First-principles data

We ran DFT-r2SCAN on monoclinic Y6As3P2S (#12) and found that its intraband plasma frequency is 3.33 eV, its r.m.s. Fermi speed is 7.86 ×10⁵ m/s, its ρ0λ product is 36.0 ×10⁻¹⁶ Ω m², its ħω_p,min is 2.90 eV, its largest principal plasma frequency is 3.61 eV and its figure of merit ρλ along the optimal transport axis is 31.7 ×10⁻¹⁶ Ω m².